Task: estimate the r2SCAN+U result for MnP3O9 (space group Cc).
Answer: electron effective mass me* at 13° from the (001) normal 18 m_e

Task: estimate the r2SCAN+rVV10 result for monoclinic BiPb2CsBr8 (space group P2/m).
Answer: me* along [101] 0.19 m_e, electron mass parallel to the b-axis 4.7 m_e and me* along [10−1] 6.4 m_e

Task: estimate the r2SCAN+rVV10 result for triclinic C6H6N4O3Pb (space group P-1).
Answer: me* (11° from [100]) 4.6 m_e, electron effective mass m* along a direction tilted 21° from the reciprocal axis b* 12 m_e and electron effective mass me* at 14° from the (001) normal 31 m_e

Task: estimate the r2SCAN+rVV10 result for orthorhombic VRb3S4 (space group Pnma).
Answer: electron mass parallel to the a-axis 2.1 m_e, electron mass parallel to the c-axis 3.7 m_e and electron mass parallel to the b-axis 4.0 m_e

Task: estimate the r2SCAN meta-GGA result for K3Lu(BO3)2 (space group Pnnm).
Answer: electron mass parallel to the a-axis 0.43 m_e, electron mass parallel to the b-axis 0.67 m_e and electron mass parallel to the c-axis 0.67 m_e

Task: estimate the r2SCAN+rVV10 result for triclinic C8H22I6N2 (space group P-1).
Answer: electron effective mass at 13° from [1−11] 0.79 m_e, electron effective mass at 25° from [1−1−1] 20 m_e and electron effective mass at 28° from [11−1] 35 m_e

Q: What does r2SCAN+U give for rhombohedral FeAcPb2O6 (space group R3)?
A: The electron eff. mass (ab plane) is 0.94 m_e and the electron mass parallel to the c-axis is 1.1 m_e.

Task: estimate the r2SCAN meta-GGA result for orthorhombic OsNpCsO6 (space group Imma).
Answer: electron mass parallel to the c-axis 1.5 m_e, electron mass parallel to the a-axis 2.9 m_e and electron mass parallel to the b-axis 5.0 m_e

Task: estimate the r2SCAN meta-GGA result for monoclinic TeSeO4 (space group Cc).
Answer: electron effective mass perpendicular to the bc plane 0.23 m_e, electron mass parallel to the c-axis 1.3 m_e and electron mass parallel to the b-axis 5.0 m_e

Task: estimate the r2SCAN+rVV10 result for orthorhombic potassium triiodomercurate (KHgI3) (space group Pna21).
Answer: electron mass parallel to the c-axis 0.44 m_e, electron mass parallel to the b-axis 0.57 m_e and electron mass parallel to the a-axis 0.61 m_e

Task: estimate the r2SCAN+rVV10 result for triclinic Pa2RbBr8 (space group P-1).
Answer: conduction-band effective mass 10° off the bc-plane normal 1.1 m_e and electron mass parallel to the b-axis 5.5 m_e

Q: What does r2SCAN+rVV10 give for rhombohedral ordered Rb0.5Na0.5Br (space group R-3m)?
A: The electron eff. mass (ab plane) is 0.37 m_e and the electron mass parallel to the c-axis is 0.36 m_e.